DFT results

a learned potential, harmonic, on a structure that the potential relaxed and DFT didn't gives Dy2Pd2Ga (space group Immm) a ratio of the lowest phonon gap's upper edge to its lower (1 if there is no gap) by a learned potential of 1.05, a zero-point energy by a learned potential of 20.6 meV per atom and a vibrational entropy at 298 K by a learned potential of 215.0 J/(mol K). PET-MAD, harmonic, on a structure that the potential relaxed and DFT didn't predicts that Ta4Si3 (space group I4/mcm) has a ratio of the lowest phonon gap's upper edge to its lower (1 if there is no gap) by a learned potential of 1.1, a zero-point energy by a learned potential of 41.1 meV per atom and a vibrational entropy at 298 K by a learned potential of 200.9 J/(mol K). a learned potential, harmonic, on a structure that the potential relaxed and DFT didn't predicts that Y2MgAg3 (space group P-3m1) (at: M) has a ratio of the lowest phonon gap's upper edge to its lower (1 if there is no gap) by a learned potential of 1.08, a zero-point energy by a learned potential of 20.8 meV per atom, a vibrational entropy at 298 K by a learned potential of 264.6 J/(mol K) and a lowest phonon at M (negative if imaginary) by a learned potential of 24 cm⁻¹. PET-MAD, harmonic, on a structure that the potential relaxed and DFT didn't gives LaScC2 (space group C2/m) a ratio of the lowest phonon gap's upper edge to its lower (1 if there is no gap) by a learned potential of 1.05, a zero-point energy by a learned potential of 57.9 meV per atom and a vibrational entropy at 298 K by a learned potential of 98.0 J/(mol K). PET-OMat, harmonic, on a structure that the potential relaxed and DFT didn't gives FeP3N6 (space group P4_32_12) a ratio of the lowest phonon gap's upper edge to its lower (1 if there is no gap) by a learned potential of 1.07, a zero-point energy by a learned potential of 105.4 meV per atom and a vibrational entropy at 298 K by a learned potential of 113 J/(mol K). a learned potential, harmonic, on a structure that the potential relaxed and DFT didn't gives B2 YIn (space group Pm-3m) a ratio of the lowest phonon gap's upper edge to its lower (1 if there is no gap) by a learned potential of 1, a zero-point energy by a learned potential of 20.7 meV per atom and a vibrational entropy at 298 K by a learned potential of 86.4 J/(mol K). As measured, IrO2 (tetragonal, P42/mnm) has a standard entropy of 51 J/(mol K) (298 K). a learned potential, harmonic, on a structure that the potential relaxed and DFT didn't gives IrO2 (space group Pa-3) a ratio of the lowest phonon gap's upper edge to its lower (1 if there is no gap) by a learned potential of 1.17, a zero-point energy by a learned potential of 82.5 meV per atom and a vibrational entropy at 298 K by a learned potential of 43.8 J/(mol K). a learned potential, harmonic, on a structure that the potential relaxed and DFT didn't predicts that Y3BiSe2 (space group P-3m1) has a ratio of the lowest phonon gap's upper edge to its lower (1 if there is no gap) by a learned potential of 1.15, a zero-point energy by a learned potential of 24.2 meV per atom and a vibrational entropy at 298 K by a learned potential of 236.4 J/(mol K). PET-OMat, harmonic, on a structure that the potential relaxed and DFT didn't predicts that LaCo2F7 (space group P21) has a ratio of the lowest phonon gap's upper edge to its lower (1 if there is no gap) by a learned potential of 1, a zero-point energy by a learned potential of 44.0 meV per atom and a vibrational entropy at 298 K by a learned potential of 263 J/(mol K). a learned potential, harmonic, on a structure that the potential relaxed and DFT didn't gives Pt4Si (space group Cmmm) a ratio of the lowest phonon gap's upper edge to its lower (1 if there is no gap) by a learned potential of 1.61, a zero-point energy by a learned potential of 30.1 meV per atom and a vibrational entropy at 298 K by a learned potential of 182.0 J/(mol K). a learned potential, harmonic, on a structure that the potential relaxed and DFT didn't predicts that CoSnNb2O8 (space group C2/m) has a ratio of the lowest phonon gap's upper edge to its lower (1 if there is no gap) by a learned potential of 1, a zero-point energy by a learned potential of 70.5 meV per atom and a vibrational entropy at 298 K by a learned potential of 215 J/(mol K). a learned potential, harmonic, on a structure that the potential relaxed and DFT didn't predicts that olivine-type NaGdGeO4 has a ratio of the lowest phonon gap's upper edge to its lower (1 if there is no gap) by a learned potential of 1.06, a zero-point energy by a learned potential of 64.2 meV per atom and a vibrational entropy at 298 K by a learned potential of 149.8 J/(mol K). a learned potential, harmonic, on a structure that the potential relaxed and DFT didn't gives Al23SnB8N32 (space group P1) a ratio of the lowest phonon gap's upper edge to its lower (1 if there is no gap) by a learned potential of 1.04, a zero-point energy by a learned potential of 106.7 meV per atom and a vibrational entropy at 298 K by a learned potential of 621 J/(mol K). PET-MAD, harmonic, on a structure that the potential relaxed and DFT didn't gives TiMo3Sn2 (space group P3m1) a ratio of the lowest phonon gap's upper edge to its lower (1 if there is no gap) by a learned potential of 1, a zero-point energy by a learned potential of 31.1 meV per atom and a vibrational entropy at 298 K by a learned potential of 204.0 J/(mol K). PET-MAD, harmonic, on a structure that the potential relaxed and DFT didn't gives Au2Ir2Te5 (space group Pm) a ratio of the lowest phonon gap's upper edge to its lower (1 if there is no gap) by a learned potential of 1, a zero-point energy by a learned potential of 21.8 meV per atom and a vibrational entropy at 298 K by a learned potential of 378.0 J/(mol K). a learned potential, harmonic, on a structure that the potential relaxed and DFT didn't predicts that Ti3Ru3AsP2 (space group P-62m) has a ratio of the lowest phonon gap's upper edge to its lower (1 if there is no gap) by a learned potential of 1.16, a zero-point energy by a learned potential of 42.0 meV per atom and a vibrational entropy at 298 K by a learned potential of 239.4 J/(mol K).